Computed values

1. CaAg3 in Pmmn: r2SCAN E_hull 43 meV/atom, atomisation energy per atom 2.86 eV/atom, N(E_F) 0.34 per eV per atom, bare electronic specific heat coefficient γ 3.24 mJ/(mol K²), density 7.31 g/cm³
2. TiSiO4 in I41/amd: PBEsol average linear CTE at 300 K 4.101 ×10⁻⁶ K⁻¹, thermodynamic Grüneisen parameter γ_th at 300 K 1.018, C_p(300 K) 100.38 J/(mol K), entropy (298.15 K) 82.98 J/(mol K)